Task: estimate the r2SCAN + SOC result for Ag₂GeHgS₃Te in Cm (remark: The undoped crystal's own electrons and holes change the coefficient by 10 μV/K or more up to 10¹⁸ per cm³ at 300 K, up to 10¹⁹ at 600 K and up to 10²⁰ at 900 K, and the second set's often at heavier doping and lower temperature too. Those values, of which some even have their sign reversed, hang on the gap, and on giving electrons and holes the same relaxation time. r2SCAN usually makes a gap too narrow. HSE06 gives these bands a gap of 0.80 eV).
Answer: undoped Seebeck coefficient with scattering by density of states (300 K) -428 μV/K, undoped Seebeck coefficient with scattering by density of states (600 K) -205 μV/K and undoped Seebeck coefficient with scattering by density of states (900 K) -140 μV/K

Task: estimate the HSE06 result for the (011) surface of BaO3 in Aea2 (ending in half a plane of Ba over half a plane of O and O, from the bulk band edges).
Answer: surface electron affinity -0.25 eV

Q: What does MACE-MPA-0 (machine-learned potential) give for the Nb-Ga-Bi compound Nb₆GaBi in Pm-3?
A: The volume is 18.5 Å³ per atom.

Q: What does r2SCAN with HSE06 band edges give for a TiB₂/AlN(0001) Schottky junction (remark: this method failed its lab check)?
A: The electron barrier is 3.07 eV and the hole barrier is 2.54 eV.

Task: estimate the r2SCAN+rVV10 result for a film of rhombohedral MgTiO₃(01-12) on orthorhombic Bi₂MoO₆(120).
Answer: work of separation 1.04 J/m², shortest distance across 1.89 Å and interface dipole -0.29 eV

Q: What does HSE06 give for a Co atom occupying a Ta lattice site in Sr₂InTaO₆ (strontium indium tantalum oxide) in C2/m?
A: The transition level above valence band (+3/0) is 0.80 eV, the transition level below conduction band (+3/0) is 4.92 eV, the transition level above valence band (0/-1) is 1.11 eV, the transition level below conduction band (0/-1) is 4.61 eV, the transition level above valence band (-1/-2) is 2.04 eV and the transition level below conduction band (-1/-2) is 3.68 eV.

Task: estimate the HSE06 result for a Te atom occupying a Hf site in a-HfSiO₄ (site average) (remark: this method missed its lab check; a learned potential made the glass).
Answer: vertical level above valence band (charge +2 to +1) 3.75 eV, vertical level below conduction band (charge +2 to +1) 2.19 eV, vertical level above valence band (charge +1 to 0) 2.44 eV, vertical level below conduction band (charge +1 to 0) 3.50 eV, vertical level above valence band (charge -1 to 0) 1.74 eV and vertical level below conduction band (charge -1 to 0) 4.20 eV

Q: What does r2SCAN+rVV10 give for ZrTi2SnSe8 in P2?
A: The calculated band gap is 0.00 eV.

Task: estimate the r2SCAN+rVV10 result for Yb(OH)2Cl in P21/m.
Answer: net moment 0.00 μB per atom

Task: estimate the HSE06 + SOC result for hole carriers in AsO₆SrTa in P312 (remark: The holes are so heavy that they may hop rather than move in bands, which the calculation assumes).
Answer: Seebeck coefficient at 300 K (doping 1e+18 per cm³) 799 μV/K, Seebeck coefficient at 300 K (doping 1e+19 per cm³) 601 μV/K, Seebeck coefficient at 300 K (doping 1e+20 per cm³) 403 μV/K and Seebeck coefficient at 300 K (doping 1e+21 per cm³) 208 μV/K

Q: What does r2SCAN+rVV10 give for BaSrPdO₃ (barium strontium palladium oxide) in Fddd?
A: The energy of formation is -2.30 eV per atom.

Task: estimate the r²SCAN result for AlHf₄N₂S in P-6m2.
Answer: states at the Fermi level per eV per atom of its element (Al 3p) 0.15, states at the Fermi level per eV per atom of its element (Hf 5d) 0.48, states at the Fermi level per eV per atom of its element (N 2p) 0.080 and states at the Fermi level per eV per atom of its element (S 3p) 0.042

Task: estimate the GGA-PBEsol result for the Na-In compound NaIn₃ in Pm-3m.
Answer: density 6.176 g/cm³, mean distance to the nearest neighbour 3.269 Å, lattice constant a 4.623 Å and mean distance from the Na site to its 12 nearest neighbours 3.269 Å

Q: What does PET-MAD-S 1.6 (machine-learned potential) give for the Ir-Ga compound IrGa₂ in P-62m?
A: The lowest optical phonon at the zone centre (negative if imaginary) is 77.75 cm⁻¹.

Q: What does r2SCAN+U give for NiO₇P₂ in P2₁?
A: The vibrational free energy (50 K) is 99 meV/atom, the vibrational free energy (100 K) is 98 meV/atom, the vibrational free energy (200 K) is 92 meV/atom, the vibrational free energy (298 K) is 81 meV/atom, the vibrational free energy (600 K) is 17 meV/atom and the vibrational free energy (1000 K) is -118 meV/atom.

Q: What does r²SCAN give for KGa(PO4)F in Pna21?
A: The electron density of states mass is 0.49 m_e, the effective density of conduction states at 300 K is 8.6e+18 per cm³, the distance to the next conduction band is 0.84 eV, the hole mass is 24 m_e, the hole density of states mass is 15 m_e and the effective density of valence states at 300 K is 1.4e+21 per cm³.

Task: estimate the r²SCAN result for LaCoNiSi₂ (lanthanum cobalt nickel silicide) in I-4m2.
Answer: shear modulus 81.2 GPa, Young's modulus 199 GPa, Poisson ratio 0.23, density 6.37 g/cm³, hydrostatic bulk modulus 120 GPa and universal anisotropy index 0.37

Task: estimate the GGA-PBEsol result for ordered LiIn₀.₅Al₀.₅S₂ in I-42m.
Answer: energy of formation -1.12 eV per atom

Task: estimate the r2SCAN+rVV10 result for a-Al-Na-Si-Zr-O (cation ratio Al:Na:Si:Zr = 36:31:17:16) (remark: a learned potential made the glass).
Answer: harmonic heat capacity (500 K) 0.867 J/(g K) and harmonic heat capacity (600 K) 0.905 J/(g K)

Task: estimate the r²SCAN result for BaGeN2 in I-42d.
Answer: energy above hull 60 meV/atom, cohesive energy 4.50 eV/atom and density 6.26 g/cm³

Q: What does r2SCAN shifted to the HSE06 gap give for Li₂CaHfSe₄ (lithium calcium hafnium selenide) in P2/m?
A: The refractive index at 589 nm (at 47° from a) is 2.65, the refractive index at 589 nm (along b) is 2.87 and the refractive index at 589 nm (at 28° from c) is 2.92.

Task: estimate the r2SCAN+U result for the (101) facet of La₂MoO₅ (lanthanum molybdenum oxide) in I4/m (O-terminated, with LaO beneath).
Answer: tensile surface stress averaged over directions 0.0 N/m

Q: What does HSE06+D3 give for orthorhombic perovskite FeO₃Tm?
A: The electronic permittivity is 4.94.

Task: estimate the r²SCAN result for the Mn-Sn compound Mn₅Sn in Cmmm.
Answer: nearest neighbours (Mn–Mn) 2.67 Å and nearest neighbours (Mn–Sn) 2.87 Å

Task: estimate the r²SCAN result for CsCuCdF₆ (cesium copper cadmium fluoride) in Imma.
Answer: electron density of states mass 8.4 m_e, effective density of conduction states at 300 K 6.1e+20 per cm³, distance to the next conduction band of its spin 0.38 eV, hole mass 2.3 m_e, hole density of states mass 4.7 m_e and effective density of valence states at 300 K 2.6e+20 per cm³

Q: What does PBEsol+DMFT give for the Mn-Co-Ga compound MnCo₆Ga₆ in Immm?
A: The largest lasting moment of a d shell in the paramagnet is 3.698 μB and the largest instantaneous moment of a d shell is 3.816 μB.

Task: estimate the MACE-MPA-0 (machine-learned potential) result for CoCu₂Se₄Si in I-42m (remark: not the ground state; without LO-TO splitting).
Answer: top optical phonon 349 cm⁻¹

Q: What does r2SCAN+rVV10 give for CsKReS4 in P21/m?
A: The quadrupole coupling size (K) is 1.84 MHz, the highest NQR line (K) is 1.01 MHz, the field gradient Vzz (Re) is -2.67 ×10²¹ V/m², the field gradient's asymmetry (Re) is 0.40, the quadrupole coupling size (Re) is 125 MHz and the highest NQR line (Re) is 36.4 MHz.

Q: What does HSE06+D3 give for BeGeP₂ in I-42d?
A: The net moment is 0.00 μB per atom.

Task: estimate the r2SCAN with HSE06 band edges result for a Ge atom occupying an As lattice site in Mg₃As₂ (magnesium arsenide) in Ia-3 (8a position (0, 0, 0), optimal growth conditions for forming this defect).
Answer: formation energy with Fermi level in mid gap 1.05 eV

Q: What does r²SCAN give for BrCaCl₅Li₂Mg in P1 (remark: doubtful)?
A: The hole mass (harmonic mean over directions) is 2.047 m_e.

Q: What does HSE06+BSE give for CCsN in R3m?
A: The binding energy of the lowest direct exciton is 2.489 eV, the energy of the lowest bright exciton is 4.668 eV and the refractive index at 589 nm with excitons is 1.674.